HfNbSi (P3m1, trigonal) was studied in PBEsol, where its unit cell volume (3 atoms) equals 55.53 Å³.
TiNbSi2 (Immm, orthorhombic) was studied in r²SCAN, where its unit cell volume equals 121.1 Å³ and its number of formula units Z equals 2.
Cu3Sc2AlO6 (P-3m1, trigonal) was studied in r²SCAN, where its unit cell volume equals 141.5 Å³ and its number of atoms in the cell equals 12.
Na2NiO3 (C2/m, monoclinic) was studied in PBEsol, where its unit cell volume equals 241.8 Å³ and its number of atoms in the cell equals 24.
IrS2 (Pa-3) was studied in r²SCAN, where its unit cell volume equals 186.8 Å³, its number of formula units Z equals 4 and its volume per atom equals 15.57 Å³.
Co4CuAl5 (P4/mmm, tetragonal) was studied in MACE-MPA-0 (machine-learned potential), where its unit cell volume (Z = 1) equals 118.4 Å³ and its volume per atom equals 11.84 Å³.
CsNiTe (Pnma) was studied in r²SCAN, where its unit cell volume (Z = 4) equals 410.8 Å³ and its volume per atom equals 34.23 Å³.
Within HSE06, Ti3Al5 (Fmm2, orthorhombic) is found to have a unit cell volume of 523.1 Å³ and a number of atoms in the cell of 32.
Within MACE-MPA-0+D3(BJ) (machine-learned potential), CsTlTeSe2 (C2/m, monoclinic) is found to have a unit cell volume of 731.7 Å³, a number of formula units Z of 4 and a volume per atom of 36.59 Å³.
InAl3P3As (Amm2) was studied in PBEsol+D3, where its unit cell volume equals 350.1 Å³ and its number of formula units Z equals 2.
NaLa2TaO6 (R3, rhombohedral) was studied in r²SCAN+rVV10, where its unit cell volume (hexagonal axes, Z = 3) equals 411.6 Å³.
ZrTi3Pd4Sn4 (P-43m, cubic) was studied in PBEsol, where its unit cell volume equals 235.9 Å³, its number of formula units Z equals 1 and its volume per atom equals 19.66 Å³.
Within LDA, KAgZn3O4 (Cm, monoclinic) is found to have a unit cell volume (Z = 2) of 231.9 Å³.
Within r²SCAN, Sr3GaO2 (I4mm, tetragonal) is found to have a unit cell volume of 3301 Å³ and a number of atoms in the cell of 156.
Within MACE-MPA-0 (machine-learned potential), Ge5Si3 (P-4m2, tetragonal) is found to have a unit cell volume (8 atoms) of 177.0 Å³ and a volume per atom of 22.13 Å³.
Within PET-OMat-S (machine-learned potential), Y3C (Immm) is found to have a unit cell volume of 203.8 Å³ and a number of atoms in the cell of 8.